Computed values

Ba₃SiS₅ (space group P-43m) / DFT-r2SCAN / conventional cell volume 283.2 Å³ / number of atoms in the cell 9 / volume per atom 31.47 Å³
NaAg3TiS4 (space group P-43m) / rev-vdW-DF2 / conventional cell volume (9 atoms) 217.3 Å³ / volume per atom 24.14 Å³
KAg₂BiF₈ (space group P-1) / DFT-r2SCAN / conventional cell volume 186.6 Å³ / number of formula units Z 1
WHfV2O8 (space group Cmmm) / PET-OMat-S (machine-learned potential) / conventional cell volume 279.5 Å³ / number of formula units Z 2 / volume per atom 11.64 Å³
YGe2 (space group I41/amd) / DFT (LDA) / conventional cell volume (Z = 4) 244.6 Å³ / volume per atom 20.39 Å³
SnTi2Te6 (space group P-31m) / vdW-DF3-opt1 / conventional cell volume (9 atoms) 255.5 Å³
Cd₂Hg₄Zn₆Te₅Se₇ (space group C2) / DFT-PBEsol / conventional cell volume 1327 Å³ / number of formula units Z 2
GaVC₂ (space group P3m1) / DFT-PBEsol / conventional cell volume (Z = 3) 143.1 Å³
chalcopyrite cadmium germanium arsenide (space group I-42d) / LAK / conventional cell volume (16 atoms) 428.9 Å³
cubic sodium magnesium fluoride / PET-OMAD-S (machine-learned potential) / conventional cell volume 59.80 Å³ / number of atoms in the cell 5 / volume per atom 11.96 Å³
Hf₅ZrN₆ (space group P-6m2) / SevenNet-0 (machine-learned potential) / conventional cell volume (12 atoms) 141.5 Å³
TaW2N3 (space group R32) / SCAN / conventional cell volume (hexagonal axes, 18 atoms) 184.5 Å³